First-principles data

With r²SCAN, we obtain for Sc3Ni2Zn3 (Cmcm) (spin-orbit: if heavy) an electrical resistivity of a square nanowire 8 nm wide at 300 K (r2SCAN, with any SOC correction) of 59.6 uOhm cm.